Ho(OH)3 (holmium(III) hydroxide) (space group #176)
functional: r2SCAN meta-GGA
vibrational free energy (50 K): 165 meV/atom
vibrational free energy (100 K): 164 meV/atom
vibrational free energy (200 K): 157 meV/atom
vibrational free energy (298 K): 144 meV/atom
vibrational free energy (600 K): 76 meV/atom
vibrational free energy (1000 K): -60 meV/atom

MgFeF4 (space group #65)
functional: r2SCAN+U
vibrational free energy (50 K): 53 meV/atom
vibrational free energy (100 K): 52 meV/atom
vibrational free energy (200 K): 42 meV/atom
vibrational free energy (298 K): 23 meV/atom
vibrational free energy (600 K): -72 meV/atom
vibrational free energy (1000 K): -257 meV/atom

Sr3CoIrO6 (space group #15)
functional: r2SCAN+U
vibrational free energy (50 K): 53 meV/atom
vibrational free energy (100 K): 51 meV/atom
vibrational free energy (200 K): 39 meV/atom
vibrational free energy (298 K): 18 meV/atom
vibrational free energy (600 K): -84 meV/atom
vibrational free energy (1000 K): -276 meV/atom

NdPd2Si2 (space group #139)
functional: r2SCAN meta-GGA
vibrational free energy (50 K): 34 meV/atom
vibrational free energy (100 K): 30 meV/atom
vibrational free energy (200 K): 12 meV/atom
vibrational free energy (298 K): -17 meV/atom
vibrational free energy (600 K): -147 meV/atom
vibrational free energy (1000 K): -379 meV/atom

NaGaBr4 (space group Pnma)
functional: r2SCAN+rVV10
vibrational free energy (50 K): 20 meV/atom
vibrational free energy (100 K): 12 meV/atom
vibrational free energy (200 K): -19 meV/atom
vibrational free energy (298 K): -61 meV/atom
vibrational free energy (600 K): -234 meV/atom
vibrational free energy (1000 K): -524 meV/atom

Sr4Cu2O7 (space group #14)
functional: r2SCAN meta-GGA
vibrational free energy (50 K): 53 meV/atom
vibrational free energy (100 K): 51 meV/atom
vibrational free energy (200 K): 40 meV/atom
vibrational free energy (298 K): 20 meV/atom
vibrational free energy (600 K): -81 meV/atom
vibrational free energy (1000 K): -271 meV/atom

SrTiTeO6 (space group #163)
functional: r2SCAN meta-GGA
vibrational free energy (50 K): 70 meV/atom
vibrational free energy (100 K): 69 meV/atom
vibrational free energy (200 K): 60 meV/atom
vibrational free energy (298 K): 43 meV/atom
vibrational free energy (600 K): -41 meV/atom
vibrational free energy (1000 K): -208 meV/atom

SnV4S8 (space group F-43m)
functional: r2SCAN meta-GGA
vibrational free energy (50 K): 44 meV/atom
vibrational free energy (100 K): 42 meV/atom
vibrational free energy (200 K): 30 meV/atom
vibrational free energy (298 K): 8 meV/atom
vibrational free energy (600 K): -100 meV/atom
vibrational free energy (1000 K): -301 meV/atom

TiTaC2 (space group #123)
functional: r2SCAN meta-GGA
vibrational free energy (50 K): 76 meV/atom
vibrational free energy (100 K): 75 meV/atom
vibrational free energy (200 K): 67 meV/atom
vibrational free energy (298 K): 53 meV/atom
vibrational free energy (600 K): -23 meV/atom
vibrational free energy (1000 K): -179 meV/atom

CdZnTeSe (space group #9)
functional: r2SCAN+rVV10
vibrational free energy (50 K): 22 meV/atom
vibrational free energy (100 K): 15 meV/atom
vibrational free energy (200 K): -11 meV/atom
vibrational free energy (298 K): -49 meV/atom
vibrational free energy (600 K): -210 meV/atom
vibrational free energy (1000 K): -483 meV/atom

Ba4Mn3HfO12 (space group #166)
functional: r2SCAN+U
vibrational free energy (50 K): 61 meV/atom
vibrational free energy (100 K): 59 meV/atom
vibrational free energy (200 K): 48 meV/atom
vibrational free energy (298 K): 30 meV/atom
vibrational free energy (600 K): -64 meV/atom
vibrational free energy (1000 K): -244 meV/atom

Sr2MgIrO6 (space group #87)
functional: r2SCAN meta-GGA
vibrational free energy (50 K): 61 meV/atom
vibrational free energy (100 K): 59 meV/atom
vibrational free energy (200 K): 48 meV/atom
vibrational free energy (298 K): 29 meV/atom
vibrational free energy (600 K): -66 meV/atom
vibrational free energy (1000 K): -247 meV/atom

LaBiAl2O6 (space group Imm2)
functional: r2SCAN meta-GGA
vibrational free energy (50 K): 68 meV/atom
vibrational free energy (100 K): 66 meV/atom
vibrational free energy (200 K): 57 meV/atom
vibrational free energy (298 K): 41 meV/atom
vibrational free energy (600 K): -44 meV/atom
vibrational free energy (1000 K): -213 meV/atom

6H-Ba3DyRu2O9
functional: r2SCAN meta-GGA
vibrational free energy (50 K): 54 meV/atom
vibrational free energy (100 K): 51 meV/atom
vibrational free energy (200 K): 38 meV/atom
vibrational free energy (298 K): 16 meV/atom
vibrational free energy (600 K): -89 meV/atom
vibrational free energy (1000 K): -286 meV/atom

CaTe2O5 (space group #14)
functional: r2SCAN meta-GGA
vibrational free energy (50 K): 61 meV/atom
vibrational free energy (100 K): 58 meV/atom
vibrational free energy (200 K): 46 meV/atom
vibrational free energy (298 K): 25 meV/atom
vibrational free energy (600 K): -74 meV/atom
vibrational free energy (1000 K): -262 meV/atom

BaS2 (barium disulfide) (space group #15)
functional: r2SCAN+rVV10
vibrational free energy (50 K): 30 meV/atom
vibrational free energy (100 K): 25 meV/atom
vibrational free energy (200 K): 3 meV/atom
vibrational free energy (298 K): -30 meV/atom
vibrational free energy (600 K): -173 meV/atom
vibrational free energy (1000 K): -422 meV/atom

Mg2TeSe (space group Cm)
functional: r2SCAN+rVV10
vibrational free energy (50 K): 32 meV/atom
vibrational free energy (100 K): 27 meV/atom
vibrational free energy (200 K): 6 meV/atom
vibrational free energy (298 K): -26 meV/atom
vibrational free energy (600 K): -165 meV/atom
vibrational free energy (1000 K): -408 meV/atom

Cs3SbS3 (space group #198)
functional: r2SCAN+rVV10
vibrational free energy (50 K): 20 meV/atom
vibrational free energy (100 K): 10 meV/atom
vibrational free energy (200 K): -22 meV/atom
vibrational free energy (298 K): -65 meV/atom
vibrational free energy (600 K): -243 meV/atom
vibrational free energy (1000 K): -538 meV/atom

AgBO2 (silver metaborate) (space group #9)
functional: r2SCAN meta-GGA
vibrational free energy (50 K): 94 meV/atom
vibrational free energy (100 K): 90 meV/atom
vibrational free energy (200 K): 76 meV/atom
vibrational free energy (298 K): 56 meV/atom
vibrational free energy (600 K): -38 meV/atom
vibrational free energy (1000 K): -212 meV/atom

C6H6NO8PrS (space group P-1)
functional: r2SCAN+rVV10
vibrational free energy (50 K): 170 meV/atom
vibrational free energy (100 K): 169 meV/atom
vibrational free energy (200 K): 163 meV/atom
vibrational free energy (298 K): 152 meV/atom
vibrational free energy (600 K): 98 meV/atom
vibrational free energy (1000 K): -17 meV/atom

NdTa7O19 (neodymium heptatantalate) (space group #188)
functional: r2SCAN meta-GGA
vibrational free energy (50 K): 70 meV/atom
vibrational free energy (100 K): 68 meV/atom
vibrational free energy (200 K): 59 meV/atom
vibrational free energy (298 K): 42 meV/atom
vibrational free energy (600 K): -44 meV/atom
vibrational free energy (1000 K): -214 meV/atom

Co3Cr4(PO4)6 (space group #2)
functional: r2SCAN+U
vibrational free energy (50 K): 93 meV/atom
vibrational free energy (100 K): 92 meV/atom
vibrational free energy (200 K): 86 meV/atom
vibrational free energy (298 K): 74 meV/atom
vibrational free energy (600 K): 7 meV/atom
vibrational free energy (1000 K): -134 meV/atom

Cs2Ni3S4 (space group #194)
functional: r2SCAN+rVV10
vibrational free energy (50 K): 37 meV/atom
vibrational free energy (100 K): 32 meV/atom
vibrational free energy (200 K): 14 meV/atom
vibrational free energy (298 K): -15 meV/atom
vibrational free energy (600 K): -145 meV/atom
vibrational free energy (1000 K): -376 meV/atom

CaAgTeF (space group #129)
functional: r2SCAN meta-GGA
vibrational free energy (50 K): 26 meV/atom
vibrational free energy (100 K): 20 meV/atom
vibrational free energy (200 K): -4 meV/atom
vibrational free energy (298 K): -38 meV/atom
vibrational free energy (600 K): -189 meV/atom
vibrational free energy (1000 K): -448 meV/atom

tetragonal strontium nickel tungstate
functional: r2SCAN+U
vibrational free energy (50 K): 60 meV/atom
vibrational free energy (100 K): 58 meV/atom
vibrational free energy (200 K): 46 meV/atom
vibrational free energy (298 K): 26 meV/atom
vibrational free energy (600 K): -71 meV/atom
vibrational free energy (1000 K): -256 meV/atom

Sr3CuPtO6 (space group C2/c)
functional: r2SCAN meta-GGA
vibrational free energy (50 K): 55 meV/atom
vibrational free energy (100 K): 53 meV/atom
vibrational free energy (200 K): 42 meV/atom
vibrational free energy (298 K): 22 meV/atom
vibrational free energy (600 K): -78 meV/atom
vibrational free energy (1000 K): -266 meV/atom

cubic perovskite lithium barium hydride
functional: r2SCAN meta-GGA
vibrational free energy (50 K): 103 meV/atom
vibrational free energy (100 K): 102 meV/atom
vibrational free energy (200 K): 94 meV/atom
vibrational free energy (298 K): 82 meV/atom
vibrational free energy (600 K): 16 meV/atom
vibrational free energy (1000 K): -121 meV/atom

CoMn(PO4)2 (space group #11)
functional: r2SCAN+U
vibrational free energy (50 K): 91 meV/atom
vibrational free energy (100 K): 90 meV/atom
vibrational free energy (200 K): 84 meV/atom
vibrational free energy (298 K): 71 meV/atom
vibrational free energy (600 K): 2 meV/atom
vibrational free energy (1000 K): -142 meV/atom

Ag2BeSnS4 (space group #121)
functional: r2SCAN meta-GGA
vibrational free energy (50 K): 39 meV/atom
vibrational free energy (100 K): 34 meV/atom
vibrational free energy (200 K): 14 meV/atom
vibrational free energy (298 K): -15 meV/atom
vibrational free energy (600 K): -147 meV/atom
vibrational free energy (1000 K): -380 meV/atom

Nd2Cu2O5 (space group #55)
functional: r2SCAN meta-GGA
vibrational free energy (50 K): 54 meV/atom
vibrational free energy (100 K): 52 meV/atom
vibrational free energy (200 K): 40 meV/atom
vibrational free energy (298 K): 20 meV/atom
vibrational free energy (600 K): -81 meV/atom
vibrational free energy (1000 K): -271 meV/atom

AgIrS2 (space group P21/m)
functional: r2SCAN meta-GGA
vibrational free energy (50 K): 42 meV/atom
vibrational free energy (100 K): 38 meV/atom
vibrational free energy (200 K): 20 meV/atom
vibrational free energy (298 K): -7 meV/atom
vibrational free energy (600 K): -130 meV/atom
vibrational free energy (1000 K): -351 meV/atom

Ca2RhZrO6 (space group P21/c)
functional: r2SCAN meta-GGA
vibrational free energy (50 K): 61 meV/atom
vibrational free energy (100 K): 60 meV/atom
vibrational free energy (200 K): 51 meV/atom
vibrational free energy (298 K): 35 meV/atom
vibrational free energy (600 K): -53 meV/atom
vibrational free energy (1000 K): -225 meV/atom